Computed values

- Cs3RbPd2Te4 (C2): vdW-DF3-opt2 unit cell volume 741.6 Å³, number of formula units Z 2
- epsilon-In2S3: revPBE+D3 unit cell volume (hexagonal axes) 671.8 Å³, number of formula units Z 6
- Ru3Co6Ag5 (P3m1): PBEsol unit cell volume 186.4 Å³, number of atoms in the cell 14
- Sc2NbVN4 (P-6m2): r²SCAN+rVV10 volume of the unit cell 81.60 Å³, number of formula units Z 1
- Co2ZrSi2 (Fmmm): LDA cell volume V 256.5 Å³, number of formula units Z 4
- BaPdAgZn (R3m): PBEsol volume of the conventional unit cell (hexagonal axes) 286.5 Å³, number of formula units Z 3
- HfCuGaAl (Pmmm): LDA unit cell volume (4 atoms) 60.46 Å³, volume per atom 15.12 Å³
- As7TeO20 (C2): r²SCAN volume of the unit cell 1466 Å³, number of formula units Z 4
- Li2TlAsS4 (I-42m): OFR2 cell volume (16 atoms) 349.0 Å³
- MgLi2SiTe4 (I-42m): PBEsol conventional cell volume (Z = 2) 472.9 Å³, volume per atom 29.56 Å³
- Fe3Co3Ni2 (Fmmm): EAM (force field) volume of the conventional unit cell (32 atoms) 360.0 Å³
- ordered Ba0.5Sr0.5AuAs (I-4m2): PET-MAD-S 1.6 (machine-learned potential) cell volume V (12 atoms) 317.0 Å³
- Ga13Sb10H3Te3 (Cm): r²SCAN+D4 unit cell volume (58 atoms) 1582 Å³
- Sr2UNiO6 (Fm-3m): LDA+U conventional cell volume (Z = 4) 527.1 Å³
- GaSc2N3 (Cmcm): PET-OMAD-S+D3(BJ) (machine-learned potential) unit cell volume 291.7 Å³, number of atoms in the cell 24
- In2GaAl3N6 (Cm): SevenNet-0 (machine-learned potential) unit cell volume (Z = 2) 299.0 Å³
- AlIn2Si3C3N3 (P31m): PBE0 volume of the unit cell (Z = 1) 140.7 Å³, volume per atom 11.72 Å³
- Sr3Au2Ga4 (C2/m): r²SCAN unit cell volume (Z = 2) 457.0 Å³
- Au2MgGeS4 (Pmn21): PBEsol unit cell volume (16 atoms) 343.4 Å³
- Ba2BiSbF2 (P-4m2): r²SCAN+rVV10 conventional cell volume (6 atoms) 175.5 Å³
- MnCoS2 (P-4m2): r²SCAN+rVV10 unit cell volume (4 atoms) 63.95 Å³
- Zr4Ti2VBi (Amm2): r²SCAN+SOC conventional cell volume (Z = 2) 328.7 Å³
- Sr8P2N3 (C2/m): r²SCAN+rVV10 cell volume 732.2 Å³, number of formula units Z 2
- B2CS (P3m1): rev-vdW-DF2 unit cell volume 39.12 Å³, number of atoms in the cell 4
- ordered Na0.5Li0.5BeSb (P-3m1): PBEsol conventional cell volume (6 atoms) 116.6 Å³, volume per atom 19.43 Å³
- ZrCrGe (I4/mmm): PBEsol (remark: not the ground state; doubtful) volume of the conventional unit cell (12 atoms) 190.7 Å³
- Na2TlAlCl6 (P4/mmm): PBEsol unit cell volume 298.2 Å³, number of atoms in the cell 10
- Ac6NpO12 (R-3): r²SCAN unit cell volume (hexagonal axes, Z = 3) 1040 Å³
- Mn3Co5 (Pmm2): MACE-MPA-0 (machine-learned potential) unit cell volume 85.13 Å³, number of formula units Z 1
- V3As2 (P4/m): r²SCAN cell volume V 301.6 Å³, number of atoms in the cell 20
- YHBrI (P63mc): r²SCAN+D3(BJ) unit cell volume 195.1 Å³, number of formula units Z 2
- Sr2Zn3Ga4Sn (P-4m2): r²SCAN unit cell volume (Z = 1) 212.7 Å³